| compound | symmetry | functional | computed direct band gap [eV] |
|---|---|---|---|
| InAl2P2N | Imm2 | PBE0-1/3 | 3.030 |